Calculated properties

RbGdP2Se6 [P21, no. 4] by r2SCAN+rVV10 => magnetisation 0.30 T
Hf4Co5Zn [P4/mmm, no. 123] by r2SCAN => magnetisation 0.22 T, spin polarisation at Fermi level 51 %
V2Au3Sb4 [P63/mmc, no. 194] by r2SCAN => magnetisation 0.001 T, spin polarisation at Fermi level 2 %
PuSb4O12 [Im-3] by r2SCAN+U => magnetisation 0.21 T